First-principles data

Q: What does hybrid DFT (HSE06) give for Sn2P2TeSe (Imm2)?
A: The enthalpy of formation is 0.20 eV per atom.

Task: estimate the r2SCAN+SOC result for AuAg$_{4}$ (I4/m).
Answer: enthalpy of formation -0.05 eV per atom

Q: What does RPBE give for YSi2 (P6/mmm)?
A: The enthalpy of formation is -0.50 eV per atom.

Q: What does GAM give for PbGeS$_{2}$ (P4/mmm)?
A: The enthalpy of formation is -0.19 eV per atom.

Task: estimate the DFT (r2SCAN) result for Hf$_{6}$IrN (P$\bar{1}$).
Answer: enthalpy of formation -0.74 eV per atom

Task: estimate the DFT (r2SCAN) result for BaAg$_{3}$GaSe$_{4}$ (I222).
Answer: enthalpy of formation -0.83 eV per atom

Task: estimate the rSCAN result for InBiTe$_{2}$ (R3m).
Answer: enthalpy of formation -0.24 eV per atom

Q: What does r2SCAN+rVV10 give for K$_{2}$Zn$_{6}$O$_{7}$ (P4$_{2}$/mnm)?
A: The enthalpy of formation is -1.64 eV per atom.

Q: What does r2SCAN+rVV10 give for KMgZnBr5 (C2/c)?
A: The enthalpy of formation is -1.50 eV per atom.

Q: What does hybrid DFT (HSE06) give for HfAuCu4 (F-43m)?
A: The enthalpy of formation is -0.26 eV per atom.

Task: estimate the DFT-PBEsol result for ZnCd$_{3}$Hg$_{2}$S$_{4}$Se$_{2}$ (P1).
Answer: enthalpy of formation -0.50 eV per atom

Task: estimate the DFT-PBEsol result for ZnSnCl$_{6}$ (R$\bar{3}$).
Answer: enthalpy of formation -0.97 eV per atom

Task: estimate the rVV10 result for Ti$_{2}$PtS$_{4}$Se$_{2}$ (C2/m).
Answer: enthalpy of formation -1.00 eV per atom

Q: What does DFT (r2SCAN) give for Ti$_{6}$AuGa (Pm$\bar{3}$)?
A: The enthalpy of formation is -0.37 eV per atom.

Task: estimate the optB86b-vdW result for B20 PtAl (remark: doubtful: it includes the strain energy of another functional's geometry).
Answer: enthalpy of formation -1.04 eV per atom
Experimentally, it has a formation enthalpy of -47.95 kcal/mol (298 K).

Q: What does DFT (r2SCAN) give for a random alloy of Sr1.25Ca0.75SiO4 (P21/c)?
A: The enthalpy of formation is -3.29 eV per atom.